DFT results

Crystal & Symmetry & Method & Remark & Result \\
\hline
Ta₂Co₃Ge & P6₃/mmc, no. 194 & r²SCAN & - & plasma frequency 2.13 eV; square root of the mean-square Fermi velocity 1.56 ×10⁵ m/s; resistivity–mean free path product (ρλ) 18.8 ×10⁻¹⁶ Ω m²; ħω_p,min 1.99 eV; plasma frequency along the direction where it is highest 2.20 eV; best-axis ρλ 18.1 ×10⁻¹⁶ Ω m² \\
C₅H₈O₄ & C2/c, no. 15 & r2SCAN+rVV10 & - & mean C Bader volume 7.0 Å³; mean H Bader volume 4.8 Å³; mean O Bader volume 16.0 Å³ \\
PdAsS & Pca2₁, no. 29 & r²SCAN & - & E_f -0.40 eV per atom \\
Sr₂AuSb₂ & C2/m, no. 12 & r2SCAN+rVV10 & - & solar absorptance αs (opaque) 59 %; visible light transmission (VLT) through a 10 nm film 27 %; hyperbolic bandwidth 0.00 eV; mean ε2 over 800–2500 nm (interband only, no Drude term) 6.3 \\
CoBiS & Pmn2₁, no. 31 & r²SCAN & without LO-TO splitting & top zone-centre optical mode 325 cm⁻¹ \\
MnSc₂CrO₆ & P2₁/c, no. 14 & r2SCAN+U & - & cV(298 K) 0.634 kJ/(kg K) \\
RbLi₂Be₂H₇ & Pnma, no. 62 & r²SCAN & - & electron density-of-states effective mass 1.1 m0; effective density of states in the conduction band at 300 K 3e+19 per cm³; energy offset of the second conduction band from the first 0.00 eV; hole effective mass 2.1 m0; density of states effective mass of holes 2.1 m0; VB effective density of states at 300 K 7.8e+19 per cm³ \\
CsPb₂NpCl₈ & P-1, no. 2 & r2SCAN+rVV10 & - & VB effective density of states at 300 K 9.1e+20 per cm³; energy offset ΔE to the next same-spin valence band 0.07 eV; E_VBM − E_VBM(opposite spin) 2.14 eV \\
Y2Rh5Ge2Bi & P4/mbm & r²SCAN & - & theoretical band gap including spin-orbit coupling 0.00 eV \\
Ca₂SnN & Cmcm, no. 63 & r²SCAN & - & shear modulus 34.3 GPa; Young's modulus E 85.1 GPa; Poisson's ratio (μ) 0.24; density 4.08 g/cc; bulk modulus of elasticity 54.3 GPa; universal elastic anisotropy (AU) 0.37 \\
BaLaAgSeS2 & Cmcm & r2SCAN+rVV10 & elastically unstable & single-crystal elastic constant C11 107 GPa; single-crystal elastic constant C12 36.1 GPa; single-crystal elastic constant C13 21.7 GPa; single-crystal elastic constant C22 64.2 GPa; single-crystal elastic constant C23 25.0 GPa; single-crystal elastic constant C33 80.5 GPa \\
AlTaN₂ & P6₃/mmc, no. 194 & r²SCAN & - & shear modulus 248 GPa; Young's modulus E 590 GPa \\